DFT results

## Y6Sb2AsTe3 (space group No. 12)
r²SCAN+rVV10 results
plasma frequency: 3.05 eV
rms Fermi velocity: 5.30 ×10⁵ m/s
resistivity times mean free path: 29.9 ×10⁻¹⁶ Ω m²
lowest plasma frequency: 2.66 eV
highest plasma frequency: 3.42 eV
resistivity times mean free path along best axis: 24.3 ×10⁻¹⁶ Ω m²

## La5Sb4As (space group I4/mmm)
r²SCAN+rVV10 results
plasma frequency: 0.84 eV
rms Fermi velocity: 3.57 ×10⁵ m/s
resistivity times mean free path: 271 ×10⁻¹⁶ Ω m²
lowest plasma frequency: 0.83 eV
highest plasma frequency: 0.87 eV
resistivity times mean free path along best axis: 261 ×10⁻¹⁶ Ω m²

## V7Al (space group No. 166)
DFT (r2SCAN) results
plasma frequency: 3.71 eV
rms Fermi velocity: 2.44 ×10⁵ m/s
resistivity times mean free path: 9.46 ×10⁻¹⁶ Ω m²
lowest plasma frequency: 3.69 eV
highest plasma frequency: 3.76 eV
resistivity times mean free path along best axis: 9.35 ×10⁻¹⁶ Ω m²

## KPuN2 (space group No. 166)
DFT (r2SCAN) results
plasma frequency: 2.20 eV
rms Fermi velocity: 3.03 ×10⁵ m/s
resistivity times mean free path: 37.1 ×10⁻¹⁶ Ω m²
lowest plasma frequency: 0.08 eV
highest plasma frequency: 2.69 eV
resistivity times mean free path along best axis: 24.7 ×10⁻¹⁶ Ω m²

## Y2Pt6ZnB (space group No. 166)
DFT (r2SCAN) results
plasma frequency: 3.47 eV
rms Fermi velocity: 4.89 ×10⁵ m/s
resistivity times mean free path: 21.5 ×10⁻¹⁶ Ω m²
lowest plasma frequency: 3.33 eV
highest plasma frequency: 3.74 eV
resistivity times mean free path along best axis: 19.9 ×10⁻¹⁶ Ω m²

## Nb6Mo5Si (space group Immm)
DFT (r2SCAN) results
plasma frequency: 4.18 eV
rms Fermi velocity: 4.40 ×10⁵ m/s
resistivity times mean free path: 13.4 ×10⁻¹⁶ Ω m²
lowest plasma frequency: 3.81 eV
highest plasma frequency: 4.63 eV
resistivity times mean free path along best axis: 10.8 ×10⁻¹⁶ Ω m²

## La7BCl12 (space group No. 148)
r²SCAN+rVV10 results
plasma frequency: 0.72 eV
rms Fermi velocity: 1.76 ×10⁵ m/s
resistivity times mean free path: 190 ×10⁻¹⁶ Ω m²
lowest plasma frequency: 0.51 eV
highest plasma frequency: 1.01 eV
resistivity times mean free path along best axis: 110 ×10⁻¹⁶ Ω m²

## AgPdSe3 (space group No. 12)
DFT (r2SCAN) results
plasma frequency: 2.71 eV
rms Fermi velocity: 4.21 ×10⁵ m/s
resistivity times mean free path: 29.8 ×10⁻¹⁶ Ω m²
lowest plasma frequency: 1.23 eV
highest plasma frequency: 3.50 eV
resistivity times mean free path along best axis: 18.2 ×10⁻¹⁶ Ω m²

## ZrPd15In4 (space group No. 123)
DFT (r2SCAN) results
plasma frequency: 3.50 eV
rms Fermi velocity: 3.48 ×10⁵ m/s
resistivity times mean free path: 16.6 ×10⁻¹⁶ Ω m²
lowest plasma frequency: 2.14 eV
highest plasma frequency: 4.01 eV
resistivity times mean free path along best axis: 13.4 ×10⁻¹⁶ Ω m²

## MnRu4Al3 (space group No. 123)
DFT (r2SCAN) results
plasma frequency: 4.20 eV
rms Fermi velocity: 4.01 ×10⁵ m/s
resistivity times mean free path: 12.6 ×10⁻¹⁶ Ω m²
lowest plasma frequency: 4.10 eV
highest plasma frequency: 4.24 eV
resistivity times mean free path along best axis: 12.0 ×10⁻¹⁶ Ω m²

## Sc5AuIn4 (space group No. 123)
DFT (r2SCAN) results
plasma frequency: 3.67 eV
rms Fermi velocity: 4.31 ×10⁵ m/s
resistivity times mean free path: 18.0 ×10⁻¹⁶ Ω m²
lowest plasma frequency: 3.52 eV
highest plasma frequency: 3.94 eV
resistivity times mean free path along best axis: 17.3 ×10⁻¹⁶ Ω m²

## Sr2IrIn (space group Amm2)
DFT (r2SCAN) results
plasma frequency: 2.99 eV
rms Fermi velocity: 4.80 ×10⁵ m/s
resistivity times mean free path: 28.5 ×10⁻¹⁶ Ω m²
lowest plasma frequency: 2.06 eV
highest plasma frequency: 3.64 eV
resistivity times mean free path along best axis: 21.0 ×10⁻¹⁶ Ω m²